Computed values

- CaAuSb [P6_3mc], n-type conduction: r²SCAN+SOC (remark: The undoped crystal's own electrons and holes change the coefficient by 10 μV/K or more up to 10¹⁹ per cm³ at 300 K, up to 10²⁰ at 600 K and up to 10²⁰ at 900 K, and the second set's often at heavier doping and lower temperature too. Those values, of which some even have their sign reversed, hang on the overlap, and on giving electrons and holes the same relaxation time. r2SCAN can close a real gap) S at carrier concentration 1e+18 cm⁻³ and T = 900 K -23 uV/K, S at carrier concentration 1e+19 cm⁻³ and T = 900 K -27 uV/K, S at carrier concentration 1e+20 cm⁻³ and T = 900 K -64 uV/K, S at carrier concentration 1e+21 cm⁻³ and T = 900 K -100 uV/K
- SrCaCu2O4 [Amm2]: r²SCAN B/G ratio 2.59, P-wave velocity VP 5.74 km s⁻¹, shear wave velocity 2.90 km s⁻¹, mean acoustic wave velocity 3.25 km s⁻¹, Debye temp. 407 K, amorphous limit of the lattice thermal conductivity 1.1 W/(m·K)
- Ag5Ga [C2/m]: r²SCAN stiffness coefficient c11 136 GPa, stiffness coefficient c12 93.1 GPa, stiffness coefficient c13 74.7 GPa, stiffness coefficient c22 114 GPa, stiffness coefficient c23 95.6 GPa, stiffness coefficient c33 129 GPa
- CaNiGe2 [Cmcm]: r²SCAN R(450 nm) 38 %, R(550 nm) 39 %, R(633 nm) 46 %, R(650 nm) 46 %
- ScTeSe4 [C2/m]: r²SCAN+rVV10 mean imaginary dielectric constant ε₂ due to interband transitions at wavelengths of 800 to 2500 nm 7.5
- HgBeS2 [I-42d], at 600 kelvin: r²SCAN frequency below which phonons contribute 50% of κL in 100 nm grains 60 cm^-1, frequency below which phonons contribute 90% of κL in 100 nm grains 241 cm^-1
- CsPt(HF2)F4 [C2]: r²SCAN shifted to the HSE06 gap direct absorption onset at α = 1 μm⁻¹ 4.60 eV, theoretical offset of the absorption onset above the band gap 0.10 eV, direct absorption onset at α = 10 μm⁻¹ 6.87 eV, α at 589 nm (direct transitions only) 0.00 per μm, limiting efficiency of a 0.5-micrometre-thick solar cell based on the direct absorption spectrum 0.0 %
- Co2PdPt [Cmmm]: r²SCAN ε′(633 nm) -11, absorptive part ε2 of the complex permittivity for 633 nm light 27
- SnB2O3H2 [P31m]: LDA (remark: doubtful: it includes the strain energy of another functional's geometry) E_form -1.63 eV/atom
- TiRu/c-BN(110) interface: r²SCAN with HSE06 band edges (remark: this method failed its lab check) φBn 2.98 eV, φBp 2.80 eV
- Ba2NiAuN [P4/mmm]: r²SCAN resistivity × MFP, worst axis 29.1 ×10⁻¹⁶ Ω m²
- MgTi2Rh3 [P4/mmm]: HISS density of electronic states g(E) within roughly 0.2 eV on either side of the Fermi level 0.468 states/eV per atom
- Pr3NiGa10 [Pmmm]: r²SCAN stiffness coefficient c44 58.1 GPa, stiffness coefficient c55 63.4 GPa, stiffness coefficient c66 53.5 GPa
- BaGdCl5 [C2/c]: r²SCAN+rVV10 avg. spin mag. moment per Gd (own + induced) 7 μ_B
- skutterudite Sn3Ir2Se3 [R-3]: r²SCAN stiffness coefficient c15 0.2 GPa
- Hg2AsCl2 [C2/m]: r²SCAN+rVV10 shortest As–As distance 2.40 angstrom, Hg–Cl nearest-neighbor distance 2.41 angstrom, Hg–As nearest-neighbor distance 2.49 angstrom
- Tl2SnO3 [Pnma]: r²SCAN+SOC intrinsic Seebeck coefficient at 900 K -351 uV/K
- alpha-BaZn2As2, hole carriers: r²SCAN+SOC (remark: The undoped crystal's own electrons and holes change the coefficient by 10 μV/K or more up to 10¹⁸ per cm³ at 600 K and up to 10¹⁹ at 900 K, and the second set's often at heavier doping and lower temperature too. Those values, of which some even have their sign reversed, hang on the gap, and on giving electrons and holes the same relaxation time. r2SCAN usually makes a gap too narrow. HSE06 gives these bands a gap of 0.72 eV) S at carrier concentration 1e+18 cm⁻³ and T = 600 K 407 uV/K, S at carrier concentration 1e+19 cm⁻³ and T = 600 K 317 uV/K, S at carrier concentration 1e+20 cm⁻³ and T = 600 K 165 uV/K, S at carrier concentration 1e+21 cm⁻³ and T = 600 K 55 uV/K
- Sr3ZnGe3 [C2/m]: r²SCAN avg. Bader charge (Sr) 1.32 e, avg. Bader charge (Zn) -0.14 e, avg. Bader charge (Ge) -1.27 e
- β-CsSb: r²SCAN+rVV10 ΔE(VB1–VB2) 0.01 eV
- K2VH2F8 [P21/c]: r²SCAN+U μ_V 0.78 μ_B
- La5Y3As8 [R-3m]: r²SCAN+rVV10 plasma energy 0.71 eV, Fermi-surface rms average of vF 3.19 ×10⁵ m/s, ρλ 342 ×10⁻¹⁶ Ω m²
- AuHI [Fmmm]: r²SCAN+rVV10 m*h,a 0.31 m_0, mh* along c 0.49 m_0, m*h,b 6.0 m_0
- RbY(SO4)2 [P-3]: r²SCAN shifted to the HSE06 gap long-wavelength refractive index 1.55, electronic contribution to the dielectric constant 2.40, refractive index at 589 nm 1.56, optical anisotropy Δn in the long-wavelength limit 0.018, birefringence Δn at 589 nm 0.018, Abbe number (νd) 72